{"formula": "monoclinic ZrO2", "case": "Ti–vacancy defect pair (Ti(Zr)–V(Zr))", "xc": "r2SCAN meta-GGA", "remark": "the host may rearrange around Ti_Zr–v_Zr(-2); Ti_Zr–v_Zr can rearrange into a lower defect; the host may rearrange around v_Zr(-2); v_Zr can rearrange into a lower defect", "complex binding energy (positive = bound) for Ti(Zr)[0] + V(Zr)[2−] ⇌ (Ti(Zr)–V(Zr))[2−] [eV]": 0.46}